DFT results

formula & space group & case & theory & remark & self-trapping energy EST [eV] \\
\hline
ScSb3Te6 & R-3m & self-trapped electron & r²SCAN+rVV10 & no self-trapped carrier was found & 0.00 \\
KSi2P3 & C2/c & self-trapped hole & DFT (r2SCAN) & no self-trapped carrier was found & 0.00 \\